DFT results

When RbNiUS4 (P21/m) is calculated with r²SCAN, the calculated E<sub>g</sub> is 0.00 eV.
When Ra<sub>2</sub>GdPaO<sub>6</sub> (Fm-3m) is calculated with HSE, the calculated E<sub>g</sub> is 5.35 eV.
When YbSe<sub>2</sub> (Pa-3) is calculated with HSE, the calculated E<sub>g</sub> is 1.50 eV.
When ScCr<sub>6</sub>Ge<sub>6</sub> (Amm2) is calculated with r²SCAN, the calculated E<sub>g</sub> is 0.00 eV.
We ran HSE06 with spin-orbit coupling on pyrite-type ZnS<sub>2</sub> (on the r2SCAN structure) and found that its calculated E<sub>g</sub> is 2.50 eV. In the lab, it shows a band gap of 2.7 eV.
We ran HSE on chalcopyrite CdSiAs<sub>2</sub> (I-42d) and found that its calculated E<sub>g</sub> is 1.43 eV. Measurements on CdSiAs2 (I-42d) find a band gap of 1.6 eV.
We ran rVV10 on O1-NiO<sub>2</sub> (remark: doubtful: it relaxed to a cell whose proportions differ from the given one's by over 8%) and found that its calculated E<sub>g</sub> is 0.71 eV.
When C<sub>4</sub>H<sub>5</sub>ClN<sub>2</sub>O<sub>4</sub> (P2<sub>1</sub>/c) is calculated with HSE, the calculated E<sub>g</sub> is 4.69 eV.
When HgInAlTe<sub>2</sub>Se<sub>2</sub> (P1) is calculated with HSE, the calculated E<sub>g</sub> is 1.66 eV.
We ran r2SCANh on Cs2TlVSe4 (I-42m) (-2.25% uniaxial strain along [110]) and found that its calculated E<sub>g</sub> is 2.50 eV.
We ran DD-r2SCANH with spin-orbit coupling on SrBi<sub>2</sub>O<sub>6</sub> (P-31m) and found that its calculated E<sub>g</sub> is 3.76 eV. In the lab, SrBi2O6 (P-31m) shows an optical gap of 2.0 eV (diffuse reflectance).
We ran DD-r2SCANH with spin-orbit coupling on KBaAsO<sub>4</sub> (Pnma) and found that its calculated E<sub>g</sub> is 8.07 eV.
We ran HSE on NaPu(HF2)2F2 (P21/c) and found that its calculated E<sub>g</sub> is 3.83 eV.
We ran HSE on LiCa<sub>2</sub>ScTe<sub>4</sub> (P2/m) and found that its calculated E<sub>g</sub> is 1.17 eV.
When HfRuGa (P-62m) is calculated with GGA-PBEsol, the calculated E<sub>g</sub> is 0.00 eV.
We ran WC on ZnZrTa (Cmme) and found that its calculated E<sub>g</sub> is 0.00 eV.